Computed values

crystal; symmetry; method; formation energy from the elements [eV atom⁻¹]; measured
Sc12TiAl3; P4/mmm; r²SCAN; -0.16; -
V12AlAs3; Pmmm; r²SCAN; -0.44; -
MoGe; Pm-3m; HSE06; 0.21; -
CuZn2; P-3m1; r2SCAN+rVV10; -0.06; CuZn2 (phase not stated): formation enthalpy = -10.413 kcal/mol